Simulation summary

## Ag3GeS4 (space group I-42m)
r2SCAN results
absorptive part of the interband relative permittivity at 3 eV: 2.2
absorptive part of the interband relative permittivity at 5 eV: 5.1